Computed values

Cu₂MgSiSe₂S₂ (No. 5) by r2SCAN -> field gradient Vzz (Cu) -1.52 ×10²¹ V/m², field gradient's asymmetry (Cu) 0.54, quadrupole coupling size (Cu) 8.09 MHz, highest NQR line (Cu) 4.23 MHz, field gradient Vzz (Mg) 1.25 ×10²¹ V/m², field gradient's asymmetry (Mg) 0.06
RbScTe₂ (No. 166) by PBEsol -> hole mass (harmonic mean over directions) 0.267 m_e, shear modulus (Hill average) 19.33 GPa, Young's modulus (Hill average) 48.47 GPa, elastic constant C11 59.28 GPa, elastic constant C12 17.18 GPa
CaLi₂SiSTe₃ (No. 8) by PBEsol (remark: doubtful) -> static dielectric constant 14.3
LiPb₂B₅O₁₀ (No. 11) by r2SCAN -> hydrostatic bulk modulus 55.4 GPa
C₄H₁₀CuIN₂ (No. 12) by r²SCAN+rVV10 -> hole density of states mass 5.1 m_e, effective density of valence states at 300 K 2.9e+20 per cm³, distance to the next valence band 0.37 eV
V₆IrAl (No. 200) by r2SCAN -> states at Fermi level with spin-orbit coupling 0.85 per eV per atom, cohesive energy with spin-orbit coupling 5.12 eV/atom
Zr₄N₅ (No. 12) by r2SCAN -> shear modulus 124 GPa, Young's modulus 312 GPa, Poisson ratio 0.26, density 6.07 g/cm³, hydrostatic bulk modulus 217 GPa, universal anisotropy index 0.16
K₂SiSe₃ (No. 12) by r²SCAN+rVV10 -> mean Bader charge (K) 0.83 e, mean Bader charge (Si) 2.24 e, mean Bader charge (Se) -1.30 e
ilmenite-type lithium metaarsenate (No. 148), conduction-band electrons by r²SCAN + spin-orbit coupling -> highest power factor over relaxation time (300 K) 3.1 ×10¹⁰ W/(m K² s), highest power factor over relaxation time (600 K) 8.5 ×10¹⁰ W/(m K² s), highest power factor over relaxation time (900 K) 15 ×10¹⁰ W/(m K² s)
cubic boron nitride, B-on-N antisite by HSE06 -> zero phonon line (electron capture at charge 0) 3.19 eV, relaxation energy (electron capture at charge 0) 1.11 eV, mean phonon energy (electron capture at charge 0) 113 meV, lower bound on the Huang Rhys factor (electron capture at charge 0) 9.8, classical barrier to nonradiative capture (electron capture at charge 0) 0.97 eV, emission peak if radiative (electron capture at charge 0) 2.08 eV
Na₃OCl (No. 221) by r2SCAN -> highest polar longitudinal frequency 478 cm-1
BeCuGaTe3 (Cc) by MACE-MPA-0+D3(BJ) (machine-learned potential) -> lowest optical phonon at the zone centre (negative if imaginary) 50.05 cm⁻¹
Cs₃NaS (No. 221) by SOGGA (remark: doubtful: the gap is so narrow that the bands may be inverted) -> mean electron effective mass 0.27 electron masses
BaZn₂F₆ (No. 162), (112̄0)-oriented surface, terminated by 2 F over F, from the bulk band edges by r2SCAN -> surface ionization energy 7.79 eV
AcBi₃S₆ (No. 11), Eu substituting for Bi, site 2e at 0.81 0.25 0.52 by r²SCAN+rVV10 with HSE06 band edges -> zero phonon line (hole capture at charge -1) 1.08 eV, relaxation energy (hole capture at charge -1) 0.20 eV, mean phonon energy (hole capture at charge -1) 26 meV, lower bound on the Huang Rhys factor (hole capture at charge -1) 7.6, classical barrier to nonradiative capture (hole capture at charge -1) 0.97 eV, emission peak if radiative (hole capture at charge -1) 0.88 eV
cubic Laves phase HfCr₂ by WC -> density of states within about 0.2 eV of the Fermi level 0.582 states/eV per atom